Simulation summary

SrTiTeO6 (space group P312) (at 600 K) was studied in DFT-r2SCAN, where its lattice thermal conductivity κ$_{L}$ of an individual 100 nm crystallite along the a axis equals 2.9 W/m-K, its lattice contribution to the thermal conductivity along b within one grain of size 100 nm equals 2.9 W/m-K and its c-axis κ$_{ph}$ within one 100 nm crystallite equals 1.6 W/m-K.

Within r2SCAN+rVV10, Mg$_{2}$In$_{2}$Se$_{4}$S (space group P$\bar{3}$m1, No. 164) (temp. 300 K) is found to have a lattice thermal conductivity κ$_{L}$ of an individual 100 nm crystallite along the a axis of 2.8 W/m-K, a lattice contribution to the thermal conductivity along b within one grain of size 100 nm of 2.8 W/m-K and a c-axis κ$_{ph}$ within one 100 nm crystallite of 0.56 W/m-K.

SrAg(SO4)2 (space group P-1) (at 300 K) was studied in DFT-r2SCAN, where its lattice thermal conductivity κ$_{L}$ of an individual 100 nm crystallite along the a axis equals 1.7 W/m-K, its lattice contribution to the thermal conductivity along b within one grain of size 100 nm equals 1.2 W/m-K and its c-axis κ$_{ph}$ within one 100 nm crystallite equals 1.2 W/m-K.

Y$_{3}$ONSe$_{2}$ (space group C2/m, No. 12) (temp. 300 K) was studied in DFT-r2SCAN, where its lattice thermal conductivity κ$_{L}$ of an individual 100 nm crystallite along the a axis equals 2.6 W/m-K, its lattice contribution to the thermal conductivity along b within one grain of size 100 nm equals 5.0 W/m-K and its c-axis κ$_{ph}$ within one 100 nm crystallite equals 2.4 W/m-K.

Within DFT-r2SCAN, CaIr(BO$_{3}$)$_{2}$ (space group R$\bar{3}$, No. 148) (temp. 600 K) is found to have a lattice thermal conductivity κ$_{L}$ of an individual 100 nm crystallite along the a axis of 5.5 W/m-K, a lattice contribution to the thermal conductivity along b within one grain of size 100 nm of 5.5 W/m-K and a c-axis κ$_{ph}$ within one 100 nm crystallite of 2.1 W/m-K.

Within DFT-r2SCAN, BaLu2O4 (space group Pnma) (at 300 K) is found to have a lattice thermal conductivity κ$_{L}$ of an individual 100 nm crystallite along the a axis of 3.3 W/m-K, a lattice contribution to the thermal conductivity along b within one grain of size 100 nm of 7.7 W/m-K and a c-axis κ$_{ph}$ within one 100 nm crystallite of 2.8 W/m-K.

LiHgPO4 (space group P-421m, No. 113) (at 600 K) was studied in r2SCAN+rVV10, where its lattice thermal conductivity κ$_{L}$ of an individual 100 nm crystallite along the a axis equals 2.4 W/m-K, its lattice contribution to the thermal conductivity along b within one grain of size 100 nm equals 2.4 W/m-K and its c-axis κ$_{ph}$ within one 100 nm crystallite equals 0.83 W/m-K.

Within DFT-r2SCAN, CsDyMo2O8 (space group P2/c) (at 300 K) is found to have a lattice thermal conductivity κ$_{L}$ of an individual 100 nm crystallite along the a axis of 0.48 W/m-K, a lattice contribution to the thermal conductivity along b within one grain of size 100 nm of 1.1 W/m-K and a c-axis κ$_{ph}$ within one 100 nm crystallite of 1.6 W/m-K.

MgMn2(PO4)2 (space group P-1) (at 600 K) was studied in r2SCAN+U, where its lattice thermal conductivity κ$_{L}$ of an individual 100 nm crystallite along the a axis equals 2.1 W/m-K, its lattice contribution to the thermal conductivity along b within one grain of size 100 nm equals 2.1 W/m-K and its c-axis κ$_{ph}$ within one 100 nm crystallite equals 1.9 W/m-K.

SnP$_{2}$Se$_{3}$S$_{3}$ (space group R3, No. 146) (temp. 300 K) was studied in r2SCAN+rVV10, where its lattice thermal conductivity κ$_{L}$ of an individual 100 nm crystallite along the a axis equals 2.5 W/m-K, its lattice contribution to the thermal conductivity along b within one grain of size 100 nm equals 2.5 W/m-K and its c-axis κ$_{ph}$ within one 100 nm crystallite equals 0.72 W/m-K.

SrRuO3 (space group C2/m) (at 300 K) was studied in DFT-r2SCAN, where its lattice thermal conductivity κ$_{L}$ of an individual 100 nm crystallite along the a axis equals 3.5 W/m-K, its lattice contribution to the thermal conductivity along b within one grain of size 100 nm equals 13 W/m-K and its c-axis κ$_{ph}$ within one 100 nm crystallite equals 4.5 W/m-K.

germanium antimonide (GeSb) (space group C2/m, No. 12) (temp. 600 K) was studied in r2SCAN+rVV10, where its lattice thermal conductivity κ$_{L}$ of an individual 100 nm crystallite along the a axis equals 1.1 W/m-K, its lattice contribution to the thermal conductivity along b within one grain of size 100 nm equals 4.1 W/m-K and its c-axis κ$_{ph}$ within one 100 nm crystallite equals 1.3 W/m-K.

Within DFT-r2SCAN, RbTi2(PO4)3 (space group R-3c) (at 600 K) is found to have a lattice thermal conductivity κ$_{L}$ of an individual 100 nm crystallite along the a axis of 1.5 W/m-K, a lattice contribution to the thermal conductivity along b within one grain of size 100 nm of 1.5 W/m-K and a c-axis κ$_{ph}$ within one 100 nm crystallite of 1.7 W/m-K.

BaMgPF (space group P4/nmm, No. 129) (temp. 300 K) was studied in DFT-r2SCAN, where its lattice thermal conductivity κ$_{L}$ of an individual 100 nm crystallite along the a axis equals 5.1 W/m-K, its lattice contribution to the thermal conductivity along b within one grain of size 100 nm equals 5.1 W/m-K and its c-axis κ$_{ph}$ within one 100 nm crystallite equals 1.3 W/m-K.

DyZnPO (space group R$\bar{3}$m, No. 166) (temp. 600 K) was studied in DFT-r2SCAN, where its lattice thermal conductivity κ$_{L}$ of an individual 100 nm crystallite along the a axis equals 3.2 W/m-K, its lattice contribution to the thermal conductivity along b within one grain of size 100 nm equals 3.2 W/m-K and its c-axis κ$_{ph}$ within one 100 nm crystallite equals 1.6 W/m-K.

Within r2SCAN+rVV10, ordered Ba$_{0.5}$Sr$_{0.5}$S (space group R$\bar{3}$m, No. 166) (temp. 600 K) is found to have a lattice thermal conductivity κ$_{L}$ of an individual 100 nm crystallite along the a axis of 2.1 W/m-K, a lattice contribution to the thermal conductivity along b within one grain of size 100 nm of 2.1 W/m-K and a c-axis κ$_{ph}$ within one 100 nm crystallite of 1.9 W/m-K.